{"formula": "WC-type MoN", "xc": "vdW-DF2", "unit-cell volume [Å³]": 21.85, "number of atoms in the cell": 2}
{"formula": "PbGa2H2", "sg": "P-3m1", "xc": "DFT (r2SCAN)", "unit-cell volume [Å³]": 78.74, "number of formula units Z": 1}